γ-Ge3N4 (Fd-3m)
functional: r²SCAN+rVV10
cell volume V: 551.6 Å³
number of atoms in the cell: 56
volume per atom: 9.850 Å³

cadmium mercury telluride (CdHgTe2) (P3m1)
functional: Stillinger-Weber (force field)
unit-cell volume: 135.4 Å³
number of formula units Z: 1